{"formula": "CuNi", "sg": "No. 221", "xc": "MEAM (force field)", "volume of the unit cell [Å³]": 22.67, "number of atoms in the cell": 2, "volume per atom [Å³]": 11.34}
{"formula": "AlSc3N4", "sg": "No. 156", "xc": "r2SCAN", "volume of the unit cell (16 atoms) [Å³]": 181.4}
{"formula": "CdZn3Ca4Si4", "sg": "No. 44", "xc": "PET-MAD-S 1.6 (machine-learned potential)", "volume of the unit cell [Å³]": 523.7, "number of formula units Z": 2, "volume per atom [Å³]": 21.82}
{"formula": "Cu2BaO4", "sg": "No. 88", "xc": "r²SCAN+U", "volume of the unit cell [Å³]": 372.7, "number of atoms in the cell": 28, "volume per atom [Å³]": 13.31}
{"formula": "Ir4Sc5La", "sg": "No. 123", "xc": "r2SCAN", "volume of the unit cell [Å³]": 192.9, "number of atoms in the cell": 10}
{"formula": "AuCs2ICl6", "sg": "No. 12", "xc": "r²SCAN+rVV10", "volume of the unit cell (Z = 2) [Å³]": 673.6}
{"formula": "Co2BaGe2", "sg": "No. 139", "xc": "PBEsol", "volume of the unit cell [Å³]": 188.1, "number of atoms in the cell": 10}
{"formula": "VLiTe2", "sg": "No. 194", "xc": "PET-OMAD-S (machine-learned potential)", "volume of the unit cell [Å³]": 166.0, "number of formula units Z": 2, "volume per atom [Å³]": 20.75}
{"formula": "Pt2Cr", "sg": "No. 71", "xc": "SG4", "remark": "not the ground state; doubtful", "volume of the unit cell (6 atoms) [Å³]": 82.19, "volume per atom [Å³]": 13.70}
{"formula": "AuGe2", "sg": "No. 15", "xc": "HSE03", "volume of the unit cell [Å³]": 223.7, "number of atoms in the cell": 12, "volume per atom [Å³]": 18.64}
{"formula": "Pt2La5N2", "sg": "No. 46", "xc": "r²SCAN+rVV10", "volume of the unit cell [Å³]": 911.5, "number of atoms in the cell": 36, "volume per atom [Å³]": 25.32}
{"formula": "AlZn2CuSe4", "sg": "No. 121", "xc": "LDA", "volume of the unit cell [Å³]": 341.5, "number of formula units Z": 2, "volume per atom [Å³]": 21.35}
{"formula": "SnCuAg2", "sg": "No. 31", "xc": "PBEsol", "volume of the unit cell [Å³]": 134.2, "number of formula units Z": 2, "volume per atom [Å³]": 16.78}
{"formula": "NaCs3Se", "sg": "No. 221", "xc": "r2SCAN", "volume of the unit cell (5 atoms) [Å³]": 354.8}
{"formula": "NbLu2NaO6", "sg": "No. 146", "xc": "HSE06", "volume of the unit cell (hexagonal axes, Z = 3) [Å³]": 390.6}
{"formula": "alpha-Al2O3", "sg": "R-3c", "xc": "PET-OMat-S (machine-learned potential)", "volume of the unit cell (hexagonal axes, Z = 6) [Å³]": 262.6}